Computed values

When Be6BO6N (space group R3m) is calculated with r2SCAN, the cell volume V (hexagonal axes, Z = 3) is 281.0 Å³.
We ran TPSS on WMoO$_6$ (space group P4/n) and found that its cell volume V is 225.9 Å³, its number of formula units Z is 2 and its volume per atom is 14.12 Å³.
When MgBe$_2$Te$_3$ (space group Cmc2$_1$) is calculated with r2SCAN, the cell volume V (24 atoms) is 623.0 Å³.
When TiCuAl4 (space group P4/nmm) is calculated with PET-OMat-S (machine-learned potential), the cell volume V is 218.6 Å³ and the number of formula units Z is 2.
When Ag2Al3 (space group P-3m1) is calculated with PET-OMat-S (machine-learned potential), the cell volume V (Z = 1) is 91.46 Å³.
When MgZn$_5$S$_3$Se$_3$ (space group Pm) is calculated with PBE, the cell volume V is 275.3 Å³, the number of atoms in the cell is 12 and the volume per atom is 22.94 Å³.
When Cd$_3$MgCo$_2$O$_6$ (space group P31m) is calculated with PBEsol (remark: not the ground state), the cell volume V is 163.8 Å³ and the number of formula units Z is 1.
We ran PET-OMAD-S (machine-learned potential) on Ag$_2$CdGeS$_3$Te (space group P1) and found that its cell volume V is 385.4 Å³, its number of formula units Z is 2 and its volume per atom is 24.09 Å³.